Simulation summary

orthorhombic HfGeO₄ (Pmn2₁) | MACE-MPA-0 (machine-learned potential) | conventional cell volume (12 atoms): 219.1 Å³
orthorhombic Pt₂GeSi (Pmma) | r2SCAN | conventional cell volume (8 atoms): 122.4 Å³
monoclinic SnPtSe₄ (P2/m) | PBE+D3(BJ) | conventional cell volume (Z = 1): 134.8 Å³
orthorhombic Cu₂GeSe₃ (Imm2) | PBEsol | conventional cell volume (12 atoms): 253.2 Å³